Simulation summary

crystal, space group, method, remark, result, experimental value
tetragonal AgCuZnSnTe4, "I-4, no. 82", DFT (r2SCAN), -, density ρ 5.91 g/cm³; formation energy ΔEcp relative to the most competing phases 5 meV per atom; cohesive energy 2.85 eV atom⁻¹, -
orthorhombic LiB6C, "Amm2, no. 38", r²SCAN+rVV10, -, density ρ 2.35 g/cm³; formation energy ΔEcp relative to the most competing phases -39 meV per atom; cohesive energy 6.17 eV atom⁻¹, -
amorphous Ta0.87Si0.13Ox, -, r²SCAN+rVV10, a learned potential made the glass, density ρ 6.839 g/cm³; Young's modulus E 91.308 GPa; average cation coordination number 5.391; average bond length d_avg 1.922 Å; ΔE_form -3.005 eV atom⁻¹, -
monoclinic Nb2Mo3O14, "Pm, no. 6", DFT (r2SCAN), -, density ρ 4.36 g/cm³; formation energy ΔEcp relative to the most competing phases 16 meV per atom; cohesive energy 6.02 eV atom⁻¹, -
AgPdZr2F11, C2/m, DFT (r2SCAN), -, density ρ 4.32 g/cm³, -
orthorhombic Rb2AuI, "Cmcm, no. 63", hybrid DFT (HSE06), -, density ρ 4.538 g/cm³; average distance from each atom to its closest neighbor 3.485 Å; a-axis lattice constant 5.035 Å; b 27.65 Å; lattice constant c 5.202 Å; mean distance between the iodine site and the 6 closest atoms 3.648 Å, -
Pd2Ga3Ge, P-4m2, DFT (r2SCAN), -, density ρ 7.79 g/cm³; formation energy ΔEcp relative to the most competing phases 72 meV per atom; cohesive energy 3.81 eV atom⁻¹; Fermi-level density of states 0.33 per eV per atom, -
trigonal Eu2YAl6Ge6, "P-31m, no. 162", DFT (PBEsol), -, density ρ 5.239 g/cm³; average distance from each atom to its closest neighbor 2.621 Å; a-axis lattice constant 7.299 Å; lattice constant c 6.805 Å; mean distance between the yttrium site and the 6 closest atoms 2.986 Å, -
amorphous silicon yttrium oxynitride (Si0.64Y0.36O1.661N0.106), -, a learned potential, -, density ρ 3.407 g/cm³; number density of atoms 72.747 atoms/nm³; average cation coordination number 4.907, -
amorphous Si0.46Te0.39Sn0.15, -, r²SCAN+rVV10, a learned potential made the glass, density ρ 4.56 g/cm³, -
Pd2AlO6, P42/mnm, DFT (r2SCAN), -, density ρ 6.19 g/cm³; formation energy ΔEcp relative to the most competing phases 63 meV per atom; cohesive energy 4.36 eV atom⁻¹; Fermi-level density of states 0.29 per eV per atom, -
cubic MgGaBi, "F-43m, no. 216", DFT (r2SCAN), -, density ρ 6.302 g/cm³; average distance from each atom to its closest neighbor 2.960 Å; a-axis lattice constant 6.835 Å; mean distance between the gallium site and the 4 closest atoms 2.960 Å, -
tetragonal Zr5H6S4, "I4/mmm, no. 139", DFT (r2SCAN), -, density ρ 5.35 g/cm³; formation energy ΔEcp relative to the most competing phases 121 meV per atom; cohesive energy 4.67 eV atom⁻¹; Fermi-level density of states 0.46 per eV per atom, -
amorphous Sc36Al35Hf29 oxide, -, r²SCAN+rVV10, a learned potential made the glass, density ρ 5.53 g/cm³, -
triclinic Y2IrO5, "P-1, no. 2", DFT (r2SCAN), -, density ρ 7.18 g/cm³; formation energy ΔEcp relative to the most competing phases 128 meV per atom; cohesive energy 6.36 eV atom⁻¹, -
alpha-titanium aluminum carbide 312, -, rev-vdW-DF2, -, density ρ 4.27 g/cm³; formation energy ΔEcp relative to the most competing phases -9 meV per atom; Fermi-level density of states 0.30 per eV per atom, density = 4.24 g/cm³ (ceramic)
amorphous Se0.72Te0.2In0.08, -, r²SCAN+rVV10, a learned potential made the glass, density ρ 4.85 g/cm³, -
amorphous Si0.5K0.29P0.21Ox, -, r²SCAN+rVV10, a learned potential made the glass, density ρ 2.36 g/cm³, -
amorphous silicon aluminum oxynitride (Si0.77Al0.23O1.54N0.23), -, a learned potential, -, density ρ 2.446 g/cm³; number density of atoms 73.259 atoms/nm³; average cation coordination number 4.025, -
hexagonal InAl3Te4, "P6_3mc, no. 186", DFT (r2SCAN), -, density ρ 4.34 g/cm³; formation energy ΔEcp relative to the most competing phases 10 meV per atom; cohesive energy 3.25 eV atom⁻¹, -
alpha-carbon monoxide, -, HSE06+D3, -, density ρ 1.056 g/cm³; average distance from each atom to its closest neighbor 1.131 Å; min. O–1NN distance 1.131 Å; longest O bond length in the first coordination shell 1.131 Å, "density = 1.05 g/cm³ (solid, corrected to 0 K)"
tetragonal NbV2S, "I-42m, no. 121", DFT (r2SCAN), -, density ρ 6.78 g/cm³; formation energy ΔEcp relative to the most competing phases 127 meV per atom; cohesive energy 5.24 eV atom⁻¹; Fermi-level density of states 0.61 per eV per atom, -
orthorhombic NaNd(CO3)2, "Pmc2_1, no. 26", r²SCAN+rVV10, -, density ρ 4.21 g/cm³; formation energy ΔEcp relative to the most competing phases -45 meV per atom, -
amorphous Ge18Se82, -, r²SCAN+rVV10, a learned potential made the glass, density ρ 4.20 g/cm³, -
triclinic Sr8RhPa3F44, "P1, no. 1", DFT (r2SCAN), -, density ρ 4.32 g/cm³; formation energy ΔEcp relative to the most competing phases 51 meV per atom; cohesive energy 4.65 eV atom⁻¹, -
FeCo3Ni4, I4/mmm, DFT (r2SCAN), -, density ρ 9.01 g/cm³; formation energy ΔEcp relative to the most competing phases 15 meV per atom; cohesive energy 4.74 eV atom⁻¹; Fermi-level density of states 0.47 per eV per atom, -
Mn3Ga, I4/mmm, DFT (r2SCAN), -, density ρ 6.76 g/cm³; formation energy ΔEcp relative to the most competing phases 9 meV per atom; cohesive energy 3.29 eV atom⁻¹, "density = 7184 kg/m³ (tetragonal, 300 K, from X-ray cell)"
orthorhombic HfP2S6, "Fdd2, no. 43", DFT (r2SCAN), -, density ρ 2.89 g/cm³; formation energy ΔEcp relative to the most competing phases -34 meV per atom; cohesive energy 4.22 eV atom⁻¹, -
amorphous Te0.57Sb0.23Ge0.1Si0.1, -, a learned potential, -, density ρ 5.339 g/cm³; number density of atoms 29.014 atoms/nm³; average number of nearest neighbors per atom 2.908, -
Co13Ge3, Pm-3m, DFT (r2SCAN), -, density ρ 9.04 g/cm³; cohesive energy 4.57 eV atom⁻¹; Fermi-level density of states 0.68 per eV per atom, -
tetragonal InAlP2, "I-42d, no. 122", r²SCAN+rVV10, -, density ρ 3.72 g/cm³; formation energy ΔEcp relative to the most competing phases -2 meV per atom; cohesive energy 3.91 eV atom⁻¹, -
trigonal Nb3CrFe3Co3Ge2, "P3m1, no. 156", DFT (r2SCAN), -, density ρ 8.40 g/cm³; formation energy ΔEcp relative to the most competing phases 180 meV per atom; cohesive energy 5.06 eV atom⁻¹; Fermi-level density of states 0.82 per eV per atom, -